Simulation summary

Q: What does r2SCAN meta-GGA give for Y3Mg3Cu2Au (space group P-62m)?
A: The V/N is 22 Å³/atom.